First-principles data

Formula; Space group; Functional; Remark; Result
AgGaSiS4; I-4, tetragonal; r2SCAN meta-GGA; signs depend on the cell's orientation; "piezoelectric coefficient e14 -0.17 C m⁻²; piezoelectric coefficient e15 -0.16 C m⁻²; piezoelectric coefficient e31 0.00 C m⁻²; piezoelectric coefficient e36 -0.20 C m⁻²"
monoclinic Ga2S3; Cc, monoclinic; r2SCAN meta-GGA; signs depend on the cell's orientation; "piezoelectric coefficient e31 0.06 C m⁻²; piezoelectric coefficient e32 0.10 C m⁻²; piezoelectric coefficient e33 -0.05 C m⁻²; piezoelectric coefficient e35 0.01 C m⁻²"
CuGaTeSe; Cc, monoclinic; r²SCAN+rVV10 and r²SCAN; signs depend on the cell's orientation; "piezoelectric coefficient e11 -0.04 C m⁻²; piezoelectric coefficient e12 0.00 C m⁻²; piezoelectric coefficient e13 -0.02 C m⁻²; piezoelectric coefficient e15 0.06 C m⁻²; piezoelectric coefficient e24 -0.06 C m⁻²; piezoelectric coefficient e26 0.02 C m⁻²"
MgInGaO4 (magnesium indium gallium oxide); R3m, rhombohedral; r2SCAN meta-GGA; signs depend on the cell's orientation; "piezoelectric coefficient e15 0.18 C m⁻²; piezoelectric coefficient e22 0.19 C m⁻²; piezoelectric coefficient e31 0.24 C m⁻²; piezoelectric coefficient e33 -0.88 C m⁻²"
Be2Sn2As3P; C2, monoclinic; r2SCAN meta-GGA; signs depend on the cell's orientation; "piezoelectric coefficient e14 0.04 C m⁻²; piezoelectric coefficient e16 -0.04 C m⁻²; piezoelectric coefficient e21 -0.03 C m⁻²; piezoelectric coefficient e22 0.03 C m⁻²; piezoelectric coefficient e23 0.10 C m⁻²; piezoelectric coefficient e25 0.04 C m⁻²"
Tl3VS4 (thallium vanadium sulfide); I-43m, cubic; r²SCAN+rVV10 and r²SCAN; signs depend on the cell's orientation; piezoelectric coefficient e14 -0.58 C m⁻²
CaAu2F8 (calcium gold fluoride); I422, tetragonal; r2SCAN meta-GGA; signs depend on the cell's orientation; piezoelectric coefficient e14 -0.01 C m⁻²
weberite-type Dy3TaO7; C2221, orthorhombic; r2SCAN meta-GGA; signs depend on the cell's orientation; "piezoelectric coefficient e14 -0.14 C m⁻²; piezoelectric coefficient e25 0.04 C m⁻²; piezoelectric coefficient e36 -0.27 C m⁻²"
Lu3Y13O24 (lutetium yttrium oxide); P1, triclinic; r2SCAN meta-GGA; signs depend on the cell's orientation; "piezoelectric coefficient e21 -0.01 C m⁻²; piezoelectric coefficient e22 -0.03 C m⁻²; piezoelectric coefficient e23 0.01 C m⁻²; piezoelectric coefficient e24 0.01 C m⁻²; piezoelectric coefficient e25 0.01 C m⁻²; piezoelectric coefficient e26 0.01 C m⁻²"
BaAl2GeS6; P1; r2SCAN meta-GGA; signs depend on the cell's orientation; "piezoelectric coefficient e31 0.09 C m⁻²; piezoelectric coefficient e32 0.01 C m⁻²; piezoelectric coefficient e33 0.42 C m⁻²; piezoelectric coefficient e34 0.21 C m⁻²; piezoelectric coefficient e35 0.03 C m⁻²; piezoelectric coefficient e36 0.16 C m⁻²"
MgAl2Si6O16; P1, triclinic; r2SCAN meta-GGA; signs depend on the cell's orientation; "piezoelectric coefficient e21 -0.06 C m⁻²; piezoelectric coefficient e22 -0.14 C m⁻²; piezoelectric coefficient e23 0.02 C m⁻²; piezoelectric coefficient e24 0.03 C m⁻²; piezoelectric coefficient e25 0.05 C m⁻²; piezoelectric coefficient e26 0.05 C m⁻²"
TaIrSe4; Cm; r²SCAN+rVV10 and r²SCAN; signs depend on the cell's orientation; "piezoelectric coefficient e31 0.04 C m⁻²; piezoelectric coefficient e32 0.01 C m⁻²; piezoelectric coefficient e33 -0.23 C m⁻²; piezoelectric coefficient e35 0.11 C m⁻²"